Computed values

PBEsol gives IrRuO4 (P-421m) (2 + 2 superlattice) an energy of formation of -1.0 eV per atom.
r2SCAN predicts that PtAg8 (I4/mmm) has an energy of formation of 0.0 eV per atom.